First-principles data

Within DFT (r2SCAN), a dilute Cu solute in Ti3WC4 [C2/m] is found to have a Cu solution enthalpy of 2.59 eV, a solution enthalpy ΔH<sub>sol</sub> of Cu at the solid solubility limit of 2.59 eV, a ΔV<sub>rel</sub>(Cu) of 8.8 Å^3 and an enthalpy of solution at saturation relative to that from the pure element of 0.00 eV.